Simulation summary

LaPtCuSn2 [I-4m2, No. 119] | r2SCAN | EFG Vzz (La): -1.38 ×10²¹ V/m² | quadrupole asymmetry parameter for lanthanum: 0.00 | La NQCC (absolute value): 6.86 MHz | highest nuclear quadrupole resonance frequency of lanthanum: 1.47 MHz | EFG Vzz (Cu): -0.78 ×10²¹ V/m² | quadrupole asymmetry parameter for copper: 0.00
CsSrTiF6 [Imma] | r²SCAN+U | EFG Vzz (Cs): 5.14 ×10²¹ V/m² | quadrupole asymmetry parameter for cesium: 0.14 | Cs NQCC (absolute value): 0.427 MHz | highest nuclear quadrupole resonance frequency of cesium: 0.091 MHz | EFG Vzz (Sr): 8.29 ×10²¹ V/m² | quadrupole asymmetry parameter for strontium: 0.96